r2SCAN meta-GGA gives WZnMg2O6 (space group R3, rhombohedral) an atomization energy per atom with SOC of 5.43 eV atom⁻¹.
r2SCAN meta-GGA gives Li3IrH4 (space group Cmcm) an atomization energy per atom with SOC of 3.03 eV atom⁻¹.
r2SCAN meta-GGA gives Ru5VTa6 (space group Cmmm, orthorhombic) an atomization energy per atom with SOC of 7.08 eV atom⁻¹.
r2SCAN meta-GGA gives wadeite-type HfRb2Si3O9 an atomization energy per atom with SOC of 6.22 eV atom⁻¹.
r2SCAN meta-GGA gives WLa2O6 (space group P21/c, monoclinic) an atomization energy per atom with SOC of 6.80 eV atom⁻¹.